First-principles data

r2SCAN+U predicts that TiNa$_6$Cl$_8$ in R$\bar{3}$m, no. 166 has a Ti magnetic moment of 1.59 μ_B. r2SCAN predicts that Cr$_3$CAs in Cmcm, no. 63 has a C magnetic moment of -0.14 μ_B and an As magnetic moment of -0.05 μ_B. r2SCAN gives Zn$_3$Rh$_4$V in Pmmm, no. 47 a V magnetic moment of 0.40 μ_B. r2SCAN predicts that Co$_5$Mn$_6$Ge in Cmmm, no. 65 has a Ge magnetic moment of -0.15 μ_B.